Simulation summary

IrO2F2 (Cc) by r2SCAN meta-GGA → maximum altermagnetic splitting ΔE_max 0.29 eV, average altermagnetic spin splitting 0.067 eV, energy of the lowest non-altermagnetic order relative to the lowest altermagnetic order 1.7 meV per magnetic atom
Ba(ClO2)2 (Imm2) by r2SCAN meta-GGA → V/N 19 Å3/atom